Simulation summary

Compound	Space group	Case	Functional	Remark	Result
Hf8NiPd	P4/mmm	-2% uniaxial strain along [110]	r2SCAN	-	near-Fermi-level density of states (DOS, window half-width ≈ 0.2 eV) 0.891 states/eV per atom; strain energy Es 2.891 meV/atom; applied uniaxial stress (σ > 0 for tension) -2.121 GPa
Rb2Ti6O13	C2/m	neutral Ti vacancy (site 1 of 3), 42-atom cell, from the pure elements	r2SCAN	-	E_f 13.68 eV
HgSe	Pnma	sheet, 2 layers	rev-vdW-DF2	-	surface electron affinity 4.50 eV
Li₂CoW₂O₈	No. 2	-	r2SCAN+U	-	average electron effective mass 6.80 m0
Ca₂AuGa₇	No. 115	-	r2SCAN	-	principal EFG component Vzz at the Ca site 0.66 ×10²¹ V/m²; Ca quadrupolar asymmetry parameter ηQ 0.88; modulus of the calcium nuclear quadrupole coupling e²Qq/h 0.656 MHz; highest NQR transition frequency for Ca 0.129 MHz
CaWBO₅	No. 15	-	r2SCAN+U	-	mh at 10° to [001] 1.5 m0; hole eff. mass (10° from bc-plane normal) 4.1 m0; hole effective mass along b 36 m0
LaBiO₃	No. 161	free carriers (electrons)	r2SCAN + spin-orbit coupling	-	300 K Seebeck coefficient when doped to 1e+18 carriers per cubic centimeter -676 uV/K; 300 K Seebeck coefficient when doped to 1e+19 carriers per cubic centimeter -478 uV/K; 300 K Seebeck coefficient when doped to 1e+20 carriers per cubic centimeter -283 uV/K; 300 K Seebeck coefficient when doped to 1e+21 carriers per cubic centimeter -102 uV/K
Li₄PdSnO₆	No. 5	-	r2SCAN shifted to the HSE06 gap	-	n(0) 2.13; ε∞ 4.53; RI at 589 nm 2.21; zero-frequency electronic birefringence Δn(0) 0.100; birefringence value (Δn) at λ = 589 nm 0.118; Vd 17
ZnBe₂O₃	No. 36	-	r2SCAN+rVV10	-	net spin moment 0.00 μB per atom
RbTmO₂	No. 166	antisite Tm on the Rb sublattice	r2SCAN with HSE06 band edges	further charges may be stable	ZPL position for hole capture by a center of charge +1 4.24 eV; relaxation energy for hole capture in charge state +1 1.31 eV; mean energy of the phonons coupled to hole capture by a centre of charge +1 37 meV; Huang–Rhys factor (lower bound) for hole capture in the +1 charge state 35.2; classical barrier ΔEb for non-radiative hole capture in the +1 charge state 1.64 eV; PL peak position for radiative hole capture by the +1 charge state 2.93 eV
Ni₂Rh₄IrPt₂	No. 12	-	r2SCAN + spin-orbit coupling	-	magnetocrystalline anisotropy coefficient 1.61 MJ/m³; MCA energy 0.21 meV per magnetic atom; μ₀H_a 9.2 T; dimensionless magnetic hardness (κ) 3.23; theoretical limit of the magnetic energy product (BH)_max 39 kJ/m³; total spin magnetisation (μ₀M_spin) 0.44 T
Fe₂NiRh₅	No. 139	-	r2SCAN	-	B0 228 GPa